{"compound": "Ca₂Cs₃NpSe₆", "space_group": "C2/m", "method": "r2SCAN+rVV10", "average volume of cesium atoms by Bader partitioning [Å³]": 37.3, "average volume of calcium atoms by Bader partitioning [Å³]": 14.3, "average volume of neptunium atoms by Bader partitioning [Å³]": 19.7, "average volume of selenium atoms by Bader partitioning [Å³]": 38.5}
{"compound": "Ca2AgAu3Al4", "space_group": "P-4m2", "method": "DFT-r2SCAN", "average volume of calcium atoms by Bader partitioning [Å³]": 14.4, "average volume of silver atoms by Bader partitioning [Å³]": 25.4, "average volume of gold atoms by Bader partitioning [Å³]": 35.7, "average volume of aluminum atoms by Bader partitioning [Å³]": 10.0}
{"compound": "Cl₆CsK₃Tl₂", "space_group": "C2/m", "method": "r2SCAN+rVV10", "average volume of cesium atoms by Bader partitioning [Å³]": 37.4, "average volume of potassium atoms by Bader partitioning [Å³]": 21.5, "average volume of thallium atoms by Bader partitioning [Å³]": 33.5, "average volume of chlorine atoms by Bader partitioning [Å³]": 37.0}
{"compound": "NbRh₆Sc", "space_group": "P6̄m2", "method": "DFT-r2SCAN", "average volume of scandium atoms by Bader partitioning [Å³]": 9.2, "average volume of niobium atoms by Bader partitioning [Å³]": 12.2, "average volume of rhodium atoms by Bader partitioning [Å³]": 16.0}
{"compound": "Ti(SO₄)₂·2H₂O", "space_group": "P2₁/c", "method": "r2SCAN+rVV10", "average volume of titanium atoms by Bader partitioning [Å³]": 6.8, "average volume of hydrogen atoms by Bader partitioning [Å³]": 1.4, "average volume of sulfur atoms by Bader partitioning [Å³]": 3.5, "average volume of oxygen atoms by Bader partitioning [Å³]": 15.6}
{"compound": "CuEu₂H₄O₁₂S₂", "space_group": "P2₁/c", "method": "r2SCAN+U", "average volume of europium atoms by Bader partitioning [Å³]": 14.6, "average volume of copper atoms by Bader partitioning [Å³]": 10.1, "average volume of hydrogen atoms by Bader partitioning [Å³]": 2.7, "average volume of sulfur atoms by Bader partitioning [Å³]": 3.5, "average volume of oxygen atoms by Bader partitioning [Å³]": 14.6}
{"compound": "AgCuHfZn", "space_group": "F4̄3m", "method": "DFT-r2SCAN", "average volume of hafnium atoms by Bader partitioning [Å³]": 14.0, "average volume of copper atoms by Bader partitioning [Å³]": 15.9, "average volume of silver atoms by Bader partitioning [Å³]": 19.2, "average volume of zinc atoms by Bader partitioning [Å³]": 14.3}
{"compound": "CuLaPt₂", "space_group": "R3̄m", "method": "DFT-r2SCAN", "average volume of lanthanum atoms by Bader partitioning [Å³]": 19.9, "average volume of platinum atoms by Bader partitioning [Å³]": 20.5, "average volume of copper atoms by Bader partitioning [Å³]": 12.6}
{"compound": "RuSnU", "space_group": "P6̄2m", "method": "DFT-r2SCAN", "average volume of uranium atoms by Bader partitioning [Å³]": 21.1, "average volume of ruthenium atoms by Bader partitioning [Å³]": 20.9, "average volume of tin atoms by Bader partitioning [Å³]": 20.5}
{"compound": "Cu₂InSr₂", "space_group": "Cmmm", "method": "DFT-r2SCAN", "average volume of strontium atoms by Bader partitioning [Å³]": 20.6, "average volume of copper atoms by Bader partitioning [Å³]": 24.2, "average volume of indium atoms by Bader partitioning [Å³]": 40.8}
{"compound": "GeTiV", "space_group": "I4/mmm", "method": "DFT-r2SCAN", "average volume of titanium atoms by Bader partitioning [Å³]": 11.2, "average volume of vanadium atoms by Bader partitioning [Å³]": 12.3, "average volume of germanium atoms by Bader partitioning [Å³]": 21.7}
{"compound": "AlC₂Nb₃", "space_group": "P6₃/mmc", "method": "DFT-r2SCAN", "average volume of niobium atoms by Bader partitioning [Å³]": 13.5, "average volume of aluminum atoms by Bader partitioning [Å³]": 17.9, "average volume of carbon atoms by Bader partitioning [Å³]": 11.2}
{"compound": "Fr₂Po₃Th", "space_group": "C2/m", "method": "r2SCAN+rVV10", "average volume of francium atoms by Bader partitioning [Å³]": 47.1, "average volume of thorium atoms by Bader partitioning [Å³]": 26.5, "average volume of polonium atoms by Bader partitioning [Å³]": 57.5}
{"compound": "B₃Ru₂", "space_group": "P6₃/mmc", "method": "DFT-r2SCAN", "average volume of ruthenium atoms by Bader partitioning [Å³]": 13.0, "average volume of boron atoms by Bader partitioning [Å³]": 6.9}
{"compound": "CsCaInCl6", "space_group": "P312", "method": "r2SCAN+rVV10", "average volume of cesium atoms by Bader partitioning [Å³]": 39.2, "average volume of calcium atoms by Bader partitioning [Å³]": 13.1, "average volume of indium atoms by Bader partitioning [Å³]": 13.6, "average volume of chlorine atoms by Bader partitioning [Å³]": 34.5}
{"compound": "PPt₅Tl", "space_group": "P4/mmm", "method": "DFT-r2SCAN", "average volume of platinum atoms by Bader partitioning [Å³]": 17.3, "average volume of thallium atoms by Bader partitioning [Å³]": 15.7, "average volume of phosphorus atoms by Bader partitioning [Å³]": 10.7}
{"compound": "La3InGe", "space_group": "Fmmm", "method": "DFT-r2SCAN", "average volume of lanthanum atoms by Bader partitioning [Å³]": 27.0, "average volume of indium atoms by Bader partitioning [Å³]": 37.6, "average volume of germanium atoms by Bader partitioning [Å³]": 32.6}
{"compound": "AlNi₆Si", "space_group": "P4/mmm", "method": "DFT-r2SCAN", "average volume of nickel atoms by Bader partitioning [Å³]": 11.6, "average volume of aluminum atoms by Bader partitioning [Å³]": 5.0, "average volume of silicon atoms by Bader partitioning [Å³]": 10.7}
{"compound": "InSc₆Zr", "space_group": "P4/mmm", "method": "DFT-r2SCAN", "average volume of scandium atoms by Bader partitioning [Å³]": 17.7, "average volume of zirconium atoms by Bader partitioning [Å³]": 43.9, "average volume of indium atoms by Bader partitioning [Å³]": 40.5}
{"compound": "Br₂CuFe₂I₆", "space_group": "P1̄", "method": "r2SCAN+U+rVV10", "average volume of copper atoms by Bader partitioning [Å³]": 13.9, "average volume of iron atoms by Bader partitioning [Å³]": 13.9, "average volume of iodine atoms by Bader partitioning [Å³]": 44.0, "average volume of bromine atoms by Bader partitioning [Å³]": 41.1}
{"compound": "Cl₉CsW₃", "space_group": "P3̄", "method": "r2SCAN+U+rVV10", "average volume of cesium atoms by Bader partitioning [Å³]": 36.2, "average volume of tungsten atoms by Bader partitioning [Å³]": 14.7, "average volume of chlorine atoms by Bader partitioning [Å³]": 27.2}
{"compound": "C₁₂H₃₆Cl₃CrO₆S₆", "space_group": "R3̄", "method": "r2SCAN+rVV10", "average volume of chromium atoms by Bader partitioning [Å³]": 7.6, "average volume of hydrogen atoms by Bader partitioning [Å³]": 6.0, "average volume of carbon atoms by Bader partitioning [Å³]": 10.9, "average volume of oxygen atoms by Bader partitioning [Å³]": 15.2, "average volume of sulfur atoms by Bader partitioning [Å³]": 16.4, "average volume of chlorine atoms by Bader partitioning [Å³]": 36.9}
{"compound": "C₁₄H₈O₂N₂Br₂", "space_group": "P1̄", "method": "r2SCAN+rVV10", "average volume of carbon atoms by Bader partitioning [Å³]": 9.3, "average volume of hydrogen atoms by Bader partitioning [Å³]": 4.8, "average volume of oxygen atoms by Bader partitioning [Å³]": 15.5, "average volume of nitrogen atoms by Bader partitioning [Å³]": 14.4, "average volume of bromine atoms by Bader partitioning [Å³]": 35.5}
{"compound": "NaFe(SeO4)2", "space_group": "C2/m", "method": "r2SCAN+U", "average volume of sodium atoms by Bader partitioning [Å³]": 9.0, "average volume of iron atoms by Bader partitioning [Å³]": 7.5, "average volume of selenium atoms by Bader partitioning [Å³]": 8.3, "average volume of oxygen atoms by Bader partitioning [Å³]": 15.7}